DFT results

r2SCAN+rVV10 gives Ba3Sn2Sb4 [C2/m] an energy above the convex hull of 41 meV/atom, a crystal binding energy relative to isolated atoms of 3.58 eV per atom, a density of states at the Fermi energy of 0.21 per eV per atom, a Sommerfeld parameter γ from the bare DOS at E_F of 4.50 mJ/(mol K²), a crystallographic density D_x of 5.72 g/cm³ and a formation energy per atom including spin-orbit coupling of -0.828 eV per atom.
PBEsol+DMFT predicts that ordered NiSn1.25Ge0.75 [#215] (+2.4% [001] uniaxial strain) has an electronic specific heat coefficient of 2.361 mJ/(mol K²).
r2SCAN+rVV10, harmonic, at constant volume predicts that ZrSnTe4 [#10] has a r²SCAN-calculated harmonic lattice heat capacity C_v at 298 K of 146.4 J/(mol K).
PBEsol+DMFT gives W4MoAl [P4/mmm] an electronic specific heat coefficient of 18.420 mJ/(mol K²).
PBEsol+DMFT predicts that the (0001) surface of Ti2Pd2Sn [R-3m] (9.5 Å film) has an electronic specific heat coefficient of 14.790 mJ/(mol K²).
r2SCAN+rVV10, harmonic gives Tb5GeTe4 [#87] a maximum phonon energy ħω_max (r²SCAN) of 202 cm⁻¹, a r²SCAN-calculated S_vib at 298 K of 435 J/(mol K), a max. imag. phonon freq. (r2SCAN, listed as negative, 0 if none) of 0 cm⁻¹, an RMS displacement of Te along one axis at 0 K (r2SCAN) of 0.0367 Å, a r2SCAN Te-projected mean phonon frequency ⟨ω⟩ of 117 cm⁻¹ and a tellurium mean force constant ⟨F⟩ calculated with r2SCAN of 114 N/m.
PBEsol+DMFT gives SmPdGe [#63] an electronic specific heat coefficient of 7.962 mJ/(mol K²).
r2SCAN gives NdCo3Ga2 [P6/mmm] an energy above the convex hull of 145 meV/atom, a density of states at the Fermi energy of 0.62 per eV per atom, a Sommerfeld parameter γ from the bare DOS at E_F of 8.82 mJ/(mol K²), a crystallographic density D_x of 8.31 g/cm³ and a M_tot (excl. 4f) of 0.00 μB per formula unit.
r2SCAN+rVV10 predicts that melt-quenched amorphous Si25.5Zr8.9B2.6O44.2N18.9 (remark: a learned potential made the glass) has a vibrational entropy at 300 K of 1.70 k_B per atom and a ZPE of 99.3 meV/atom.
r2SCAN+U predicts that Co2O3 [#61] has a lattice vibrational entropy at 50 K of 1.0 J/(mol K), a lattice vibrational entropy at 100 K of 6.0 J/(mol K), a lattice vibrational entropy at 200 K of 28.5 J/(mol K), a lattice vibrational entropy at 298 K of 55.0 J/(mol K), a lattice vibrational entropy at 600 K of 123.0 J/(mol K) and a lattice vibrational entropy at 1000 K of 182.0 J/(mol K).
r2SCAN predicts that ScHfSnC [P63mc] has an energy above the convex hull of 46 meV/atom, a crystal binding energy relative to isolated atoms of 6.16 eV per atom, a density of states at the Fermi energy of 0.24 per eV per atom, a Sommerfeld parameter γ from the bare DOS at E_F of 2.28 mJ/(mol K²), a crystallographic density D_x of 8.30 g/cm³ and a formation energy per atom including spin-orbit coupling of -0.845 eV per atom.
PBEsol gives Ga2AlP2Sb [#8] a lowest Γ-point phonon frequency excluding acoustic modes (imaginary reported as negative) of 69.13 cm⁻¹, a mean linear thermal expansivity at room temperature of 4.304 ppm/K, an overall Grueneisen parameter (T = 300 K) of 0.574, a C_p at room temperature of 133.56 J/(mol K) and an entropy S at T = 298.15 K of 175.20 J/(mol K).
r2SCAN gives Ti2Co2In [Cmmm] an energy above the convex hull of 118 meV/atom, a crystal binding energy relative to isolated atoms of 4.48 eV per atom, a density of states at the Fermi energy of 0.57 per eV per atom, a Sommerfeld parameter γ from the bare DOS at E_F of 6.75 mJ/(mol K²) and a crystallographic density D_x of 7.05 g/cm³.
r2SCAN predicts that hexagonal MoP has a mean linear thermal expansivity at room temperature of 5.441 ppm/K, an overall Grueneisen parameter (T = 300 K) of 1.503, a C_p at room temperature of 42.96 J/(mol K) and an entropy S at T = 298.15 K of 41.34 J/(mol K).
r2SCAN gives Rh5ZnIn4 [P4/mmm] a crystal binding energy relative to isolated atoms of 4.34 eV per atom, a density of states at the Fermi energy of 0.24 per eV per atom, a Sommerfeld parameter γ from the bare DOS at E_F of 5.6 mJ/(mol K²) and a crystallographic density D_x of 10.92 g/cm³.
r2SCAN predicts that Sc4AuZn3 [#123] has an energy above the convex hull of 0.0 meV/atom, a crystal binding energy relative to isolated atoms of 3.52 eV per atom, a density of states at the Fermi energy of 0.55 per eV per atom, a Sommerfeld parameter γ from the bare DOS at E_F of 10.32 mJ/(mol K²), a crystallographic density D_x of 6.38 g/cm³ and a formation energy per atom including spin-orbit coupling of -0.542 eV per atom.
r2SCAN gives amorphous Co73B20Zr7 (remark: a learned potential made the glass) a vibrational entropy at 300 K of 3.13 k_B per atom and a ZPE of 47.7 meV/atom.
r2SCAN+rVV10 gives melt-quenched amorphous Hf33Zr3.5Sc2.3O30.6N30.6 (remark: a learned potential made the glass) a vibrational entropy at 300 K of 2.48 k_B per atom and a ZPE of 67.6 meV/atom.
PBEsol+DMFT gives Sc4Pt2PdLi [#166] (constrained to the Sc4Pt2PdCu lattice) an electronic specific heat coefficient of 16.576 mJ/(mol K²).
PBEsol+DMFT predicts that Ti2Pt [#139] has an electronic specific heat coefficient of 4.335 mJ/(mol K²).
r2SCAN+U gives Li3Ni2PdO6 [#12] an energy above the convex hull of 14 meV/atom, a density of states at the Fermi energy of 0.29 per eV per atom, a Sommerfeld parameter γ from the bare DOS at E_F of 8.2 mJ/(mol K²) and a crystallographic density D_x of 5.29 g/cm³.
PBEsol+DMFT gives NbAu4 [#87] an electronic specific heat coefficient of 15.075 mJ/(mol K²).
PBEsol+DMFT gives ordered NbW0.5Mo0.5 [#225] an electronic specific heat coefficient of 2.716 mJ/(mol K²).
PBEsol+DMFT gives PdCu2Te6 [P-31m] (+1% biaxial strain in the (0001) plane) an electronic specific heat coefficient of 10.629 mJ/(mol K²).
r2SCAN+rVV10 predicts that SrPt2SnBi [#11] has an energy above the convex hull of 18 meV/atom, a crystal binding energy relative to isolated atoms of 4.79 eV per atom, a density of states at the Fermi energy of 0.45 per eV per atom, a Sommerfeld parameter γ from the bare DOS at E_F of 5.35 mJ/(mol K²), a crystallographic density D_x of 11.12 g/cm³ and a formation energy per atom including spin-orbit coupling of -0.695 eV per atom.
r2SCAN+rVV10 predicts that La6P5 [C2/m] has an energy above the convex hull of 0.0 meV/atom, a crystal binding energy relative to isolated atoms of 5.58 eV per atom, a density of states at the Fermi energy of 0.41 per eV per atom, a Sommerfeld parameter γ from the bare DOS at E_F of 10.8 mJ/(mol K²) and a crystallographic density D_x of 5.04 g/cm³.
r2SCAN predicts that Cu4Au3 [I4/mmm] has an energy above the convex hull of 31 meV/atom, a crystal binding energy relative to isolated atoms of 3.71 eV per atom, a density of states at the Fermi energy of 0.28 per eV per atom, a Sommerfeld parameter γ from the bare DOS at E_F of 4.62 mJ/(mol K²), a crystallographic density D_x of 14.21 g/cm³ and a formation energy per atom including spin-orbit coupling of -0.025 eV per atom.
r2SCAN predicts that Sr2NiCuN [#123] has an energy above the convex hull of 83 meV/atom, a crystal binding energy relative to isolated atoms of 3.72 eV per atom, a density of states at the Fermi energy of 0.47 per eV per atom, a Sommerfeld parameter γ from the bare DOS at E_F of 5.60 mJ/(mol K²) and a crystallographic density D_x of 5.09 g/cm³.
r2SCAN gives Sc2NiPt [#38] an energy above the convex hull of 41 meV/atom, a crystal binding energy relative to isolated atoms of 5.46 eV per atom, a density of states at the Fermi energy of 0.74 per eV per atom, a Sommerfeld parameter γ from the bare DOS at E_F of 6.96 mJ/(mol K²), a crystallographic density D_x of 8.09 g/cm³ and a formation energy per atom including spin-orbit coupling of -0.857 eV per atom.
r2SCAN predicts that Y4Rh2IrGa [P4/mmm] has an energy above the convex hull of 86 meV/atom, a crystal binding energy relative to isolated atoms of 5.46 eV per atom, a density of states at the Fermi energy of 0.54 per eV per atom, a Sommerfeld parameter γ from the bare DOS at E_F of 10.16 mJ/(mol K²), a crystallographic density D_x of 8.27 g/cm³ and a formation energy per atom including spin-orbit coupling of -0.785 eV per atom.
PBEsol+DMFT gives Co3PdNi4 [#12] an electronic specific heat coefficient of 182.08 mJ/(mol K²).
PBEsol gives TaPd [#123] a lowest Γ-point phonon frequency excluding acoustic modes (imaginary reported as negative) of 129.8 cm⁻¹, a mean linear thermal expansivity at room temperature of 8.116 ppm/K, an overall Grueneisen parameter (T = 300 K) of 2.180, a C_p at room temperature of 49.68 J/(mol K) and an entropy S at T = 298.15 K of 74.12 J/(mol K).